## VLaO₄ (P4/nbm)
r2SCAN results
O 2p orbital occupancy per atom: 4.7
occupied O 2p band center relative to the valence band maximum: -2.24 eV

## KBrF₄ (I4/mcm)
r2SCAN results
rms thermal displacement of K atoms parallel to c at 298 K: 0.156 Å
298 K rms displacement ⟨u_⊥c²⟩^(1/2) of potassium atoms: 0.158 Å
rms thermal displacement of Br atoms parallel to c at 298 K: 0.135 Å
298 K rms displacement ⟨u_⊥c²⟩^(1/2) of bromine atoms: 0.137 Å
rms thermal displacement of F atoms parallel to c at 298 K: 0.173 Å
298 K rms displacement ⟨u_⊥c²⟩^(1/2) of fluorine atoms: 0.185 Å

## (010)-oriented GaCaLiN₂ surface (P2₁/c), 13.8 Å thin film
HSE06 results
surface electron affinity: 1.7 eV

## Ca3Mg5 (Cmmm)
r2SCAN results
reflectance at 450 nm: 66 %
reflectance at 550 nm: 70 %
reflectance at 633 nm: 71 %
reflectance at 650 nm: 72 %

## (110)-oriented NbTiZrN₃ surface (I4mm), 8.8 Å thin film
PET-OMat-S (machine-learned potential) results
specific surface energy: 1.0 J/m²

## MnMgSb (P4/nmm)
r2SCAN results
net magnetization: 0.0 μB/atom

## PtS2 (Pbca)
r2SCAN+rVV10 results
formation energy: -0.4 eV/atom
experimental value: PtS2 (P-3m1): formation enthalpy = -26.64 kcal/mol (298 K)

## ordered NiIrGe₀.₅Si₀.₅ (P4/mmm)
TASK results
DOS near E_F (about ±0.4 eV): 0.577 states/eV per atom

## CuCoHfSi₂ (I4̄m2)
HSE06 results
formation energy: -0.4 eV/atom

## Bi₄Au₃La₃ (I4̄3d), calculated at 600 K
r2SCAN+rVV10 results
upper cut-off frequency enclosing 50% of the integrated spectral thermal conductivity κ(ω): 24 cm-1
upper cut-off frequency enclosing 90% of the integrated spectral thermal conductivity κ(ω): 50 cm-1

## Y2O3 (Ia-3), Ru migration by the interstitial mechanism, bixbyite, charge +2
HSE06 results
remark: At the highest saddle the closed shell isn't the lowest electronic state; If the spin changes on the way, to 2 unpaired electrons, the barrier in r2SCAN could be as low as 3.00 eV; If the spin changes on the way, to 2 unpaired electrons, the barrier in HSE06 could be as low as 3.08 eV; If the spin changes on the way, to 4 unpaired electrons, the barrier in r2SCAN in the smaller cell could be as low as 3.35 eV
3D migration barrier: 3.88 eV

## TiAlLiO₄ (Imma)
HSE06 results
computed E_g^dir: 4.34 eV

## a-La₂O₃-Al₂O₃-HfO₂ (26.5 mol% La₂O₃ and 25 mol% Al₂O₃, balance HfO₂)
r2SCAN+rVV10 results
remark: a learned potential made the glass
k_min(300 K) in the Cahill-Pohl model: 0.89 W/m·K
Cahill–Pohl κ_min(T → ∞): 0.99 W/m·K
longitudinal speed of sound: 4.93 km/s
transverse sound speed c_T: 2.58 km/s

## ZrPdAgAl (F-43m)
r2SCAN results
CIELAB lightness L*: 71
a* value: -3
b* coordinate in CIELAB colour space: 7
chroma in the CIE L*a*b* colour space: 8

## (321)-oriented Pt₄Cu₃CaO₁₂ surface (Im3̄)
r2SCAN results
remark: perhaps lowered by a distortion
specific surface energy: 1.5 J/m²

## zircon-type YAsO4 (I41/amd)
HSE06 results
optical permittivity ε_opt: 3.20
optical refractive index: 1.79
birefringence Δn: 0.110
sub-gap reflectivity R: 0.080
high-frequency polarizability α_∞: 7.94 Å³ per formula unit